DFT results

Crystal	Symmetry	Method	Result
Nb5Se4	I4/m	PET-OMat-S (machine-learned potential)	unit-cell volume (18 atoms) 346.0 Å³; volume per atom 19.22 Å³
V11Pt	Immm, No. 71	DFT (PBEsol)	unit-cell volume (24 atoms) 312.4 Å³
Be2MgCdSe4	I-4, No. 82	DFT (PBEsol)	unit-cell volume 341.2 Å³; number of atoms in the cell 16
Na2Be2AsP	C2/m, No. 12	DFT (PBEsol)	unit-cell volume 424.4 Å³; number of atoms in the cell 24
Y2ZnIn	P4/mmm	r2SCAN+SOC	unit-cell volume (Z = 1) 97.94 Å³
HfFeAl	Imma, No. 74	r2SCAN meta-GGA	unit-cell volume 187.8 Å³; number of atoms in the cell 12
WMoO6	P-1, No. 2	r2SCAN+U	unit-cell volume 425.9 Å³; number of atoms in the cell 32; volume per atom 13.31 Å³
Bi4Te5S	R-3m, No. 166	r2SCAN+rVV10	unit-cell volume (hexagonal axes, 30 atoms) 1008 Å³
monoclinic perovskite BiMnO3	C2/c, No. 15	BLYP	unit-cell volume 541.6 Å³; number of formula units Z 8; volume per atom 13.54 Å³
NaGaSnS4	I-4, No. 82	r2SCAN+SOC	unit-cell volume 364.5 Å³; number of formula units Z 2
Ti2W2Co2NiPt	Cmmm, No. 65	SevenNet-0 (machine-learned potential)	unit-cell volume (16 atoms) 219.0 Å³
Cs2InBi2	C2/m, No. 12	r2SCAN+rVV10	unit-cell volume (20 atoms) 849.2 Å³
rhombohedral Al4C3	R-3m	rVV10	unit-cell volume (hexagonal axes, Z = 3) 246.8 Å³
ZrSiGe	Pm	HISS	unit-cell volume (Z = 2) 102.9 Å³
Sr2N	R-3m, No. 166	PET-OMAD-S (machine-learned potential)	unit-cell volume (hexagonal axes, Z = 3) 274.5 Å³
Mo2Ag2Cu	I4mm, No. 107	SevenNet-l3i5 (machine-learned potential)	unit-cell volume 154.4 Å³; number of formula units Z 2
BeZnTe2	Cm	DFT (PBEsol)	unit-cell volume (16 atoms) 397.0 Å³; volume per atom 24.81 Å³
ScInAlN3	P3m1	DFT (PBE)	unit-cell volume 65.93 Å³; number of formula units Z 1; volume per atom 10.99 Å³
Ba2CaSnTe4	P2/m, No. 10	DFT (PBEsol)	unit-cell volume (8 atoms) 291.3 Å³
Ag2Al	Pnma, No. 62	r2SCAN meta-GGA	unit-cell volume (Z = 4) 197.3 Å³
SrCa2PbTeSe3	Pm, No. 6	r2SCAN meta-GGA	unit-cell volume 238.5 Å³; number of formula units Z 1
CuPt-ordered InGaAs2	R3m	RPBE	unit-cell volume (hexagonal axes, 12 atoms) 330.5 Å³; volume per atom 27.54 Å³
LiBS4	C2/c	r2SCAN meta-GGA	unit-cell volume 453.4 Å³; number of atoms in the cell 24; volume per atom 18.89 Å³
B2 NiMn	-	r2SCAN meta-GGA	unit-cell volume 25.10 Å³; number of formula units Z 1; volume per atom 12.55 Å³
SnSi	P21	r2SCAN meta-GGA	unit-cell volume 294.1 Å³; number of atoms in the cell 12
monoclinic InTaO4	-	SevenNet-l3i5+D3(BJ) (machine-learned potential)	unit-cell volume (12 atoms) 147.9 Å³; volume per atom 12.32 Å³
alpha-NiS	-	HSE06 hybrid DFT	unit-cell volume (4 atoms) 58.24 Å³; volume per atom 14.56 Å³
Mg2SbI	I-42d, No. 122	r2SCAN+rVV10	unit-cell volume (Z = 4) 568.6 Å³
LuTe	P63/mmc, No. 194	r2SCAN+rVV10	unit-cell volume (4 atoms) 108.6 Å³; volume per atom 27.14 Å³
Sr4PBiO	I4mm	r2SCAN meta-GGA	unit-cell volume (14 atoms) 411.8 Å³
zinc blende WC	-	DFT (PBEsol)	unit-cell volume 101.6 Å³; number of atoms in the cell 8
CO2	C2, No. 5	HSE06 hybrid DFT	unit-cell volume 218.9 Å³; number of formula units Z 8